optB86b-vdW run on tetragonal MnNi in P4/mmm finished: spin moment of Mn = 2.98 μB, spin moment of Ni = 0.00 μB; vs experiment: MnNi (L1_0, P4/mmm): ordered moment 3.8 μB (for Mn)